formula & space group & method & result \\
\hline
Zr$_{10}$In$_3$Li$_2$N$_{15}$ & #5 & r2SCAN & conventional cell volume (120 atoms) 1444 Å³; volume per atom 12.03 Å³ \\
Sn$_4$HgPt$_3$Ba$_2$ & #115 & AM05 & cell volume 245.3 Å³; number of atoms in the cell 10 \\
SrPb2Sb2 & R-3m & LAK & cell volume (hexagonal axes) 581.9 Å³; number of atoms in the cell 15 \\
Ir$_2$PtCoGe$_2$Si$_6$ & #6 & HSE06 & conventional cell volume 181.1 Å³; number of atoms in the cell 12; volume per atom 15.09 Å³ \\